Compound  Symmetry  Method  Remark  Result
HfGeS2  R-3m  rev-vdW-DF2  -  volume of the conventional unit cell (hexagonal axes, 12 atoms) 266.8 Å³
Y5LaN6  C2/m  PET-MAD-S 1.6 (machine-learned potential)  -  volume of the unit cell (24 atoms) 367.9 Å³; volume per atom 15.33 Å³
NaB6  Cmmm, No. 65  r²SCAN  -  unit cell volume 223.2 Å³; number of atoms in the cell 28
Cr3AlC  Pm-3m  r²SCAN  -  unit cell volume 61.35 Å³; number of formula units Z 1
YOs2Ge2  I4/mmm, No. 139  r²SCAN  -  unit cell volume (Z = 2) 177.4 Å³
CoFe  C2/m, No. 12  MEAM (force field)  -  volume of the unit cell 137.3 Å³; number of formula units Z 6
Y6Sb3Te2Se  C2/m, No. 12  r²SCAN  -  cell volume V 688.7 Å³; number of formula units Z 2
zinc-blende ZnTe  -  GGA-PBE  -  cell volume 234.8 Å³; number of formula units Z 4
RbK4BH4  Pmmn  GGA-PBEsol  -  unit cell volume (20 atoms) 734.6 Å³
ZnCd5SnO8  Immm, No. 71  GGA-PBEsol  -  unit cell volume (30 atoms) 398.5 Å³
selenium (Se)  P-3m1, No. 164  GGA-PBE  -  conventional cell volume (3 atoms) 78.72 Å³
Pb4STe3  R-3m, No. 166  SCAN  -  cell volume (hexagonal axes) 770.7 Å³; number of formula units Z 3
NbGe2Sb  R3m  r²SCAN  -  unit cell volume (hexagonal axes, 12 atoms) 248.5 Å³
YScGa2  Cmcm, No. 63  r²SCAN  -  cell volume V (16 atoms) 349.6 Å³; volume per atom 21.85 Å³
AgZnInS3  Cm, No. 8  r²SCAN  -  unit-cell volume (Z = 2) 273.6 Å³
WAl  P4/nmm  GGA-PBEsol  -  unit cell volume (Z = 2) 60.88 Å³; volume per atom 15.22 Å³
ScMnCo2Ge2  Pmn2_1, No. 31  r²SCAN  -  cell volume (12 atoms) 173.9 Å³
Sc2Zn2Sn  C2/m  PET-OMat-S (machine-learned potential)  -  volume of the conventional unit cell (Z = 2) 195.1 Å³
RbBrCl4  C2/m  r2SCAN+rVV10  -  cell volume V (12 atoms) 364.6 Å³
H3B7O9  R3, No. 146  GGA-PBE  -  unit cell volume (hexagonal axes) 1581 Å³; number of atoms in the cell 57
CaEu4N3  R-3m  r²SCAN  -  unit-cell volume (hexagonal axes) 529.7 Å³; number of formula units Z 3; volume per atom 22.07 Å³
Ni4In3  I4/mmm  MACE-MPA-0 (machine-learned potential)  doubtful: it relaxed to a cell whose proportions differ from the given one's by over 8%  unit-cell volume (14 atoms) 214.0 Å³; volume per atom 15.28 Å³
TlBi4F13  I-4, No. 82  r²SCAN  -  unit cell volume 537.5 Å³; number of formula units Z 2; volume per atom 14.93 Å³
GaAl2N3  Cmc21  PET-MAD-S 1.6 (machine-learned potential)  -  cell volume V (24 atoms) 257.7 Å³; volume per atom 10.74 Å³